First-principles data

We ran r2SCAN+rVV10 on P2Se [P2_1/m] (at 600 K) and found that its median vg (heat carriers, lowest-κ direction) is 1.3 km/s and its median relaxation time τ of the heat carriers in the most thermally resistive direction is 27 ps.
We ran DFT-r2SCAN on Ca3Pt8Cu [R3m] and found that its mean Bader basin volume V_Bader of Ca is 12.5 Å^3, its mean Bader basin volume V_Bader of Pt is 20.6 Å^3 and its mean Bader basin volume V_Bader of Cu is 15.0 Å^3.
We ran DFT-r2SCAN on Cu2(PO4)F [C2/c] and found that its energy above the convex hull is 0.0 meV atom⁻¹, its E_coh per atom is 4.63 eV per atom and its ρ is 4.65 g/cm³.
When electrons in Ga2SiS [I-42d] is calculated with HSE06 + SOC, the maximum power factor per unit relaxation time (PF/τ) at 300 K is 18 ×10¹⁰ W/(m K² s), the maximum power factor per unit relaxation time (PF/τ) at 600 K is 65 ×10¹⁰ W/(m K² s) and the maximum power factor per unit relaxation time (PF/τ) at 900 K is 120 ×10¹⁰ W/(m K² s).
When nitrogen at the oxygen position neighboring calcium at the hafnium position (N_O–Ca_Hf) in baddeleyite-type HfO2 is calculated with DFT-HSE06 (remark: the host may rearrange around Ca_Hf–N_O(+4); Ca_Hf–N_O(+4) may not be converged), the total spin moment for q = +4 is 1 μB.
When Zr4AuC2Bi [P-6m2] is calculated with DFT-r2SCAN, the C_abs/V of a small sphere in water (400–700 nm) is 17 μm²/μm³ and the C_abs/V of a small sphere in water (700–1350 nm) is 6.3 μm²/μm³.
When chlorine at the oxygen position (Cl_O) in ordered In0.5Ga1.5O3 [Cm] (site 2a at 0.31 0 0.41) is calculated with r2SCAN with HSE06 band edges (remark: further charges may be stable; The perfect crystal gains by a distortion that a defect or a carrier set off in another calculation, so it is probably unstable at 0 K, and these numbers are for the undistorted form), the trap level Et − Ev (+1/0) is 3.33 eV and the trap depth Ec − Et (+1/0) is 0.02 eV.
We ran DFT-r2SCAN on MnIrP [Pnma] and found that its Fermi-level DOS including spin-orbit effects is 0.42 per eV per atom and its E_coh with spin-orbit coupling is 4.93 eV per atom.